Calculated properties

compound, space group, functional, result
In3Tl2RbCl6, #12, r²SCAN+rVV10, unit cell volume 777.1 Å³; number of atoms in the cell 24; volume per atom 32.38 Å³
TaGe, #216, DFT-PBE, unit cell volume (8 atoms) 201.2 Å³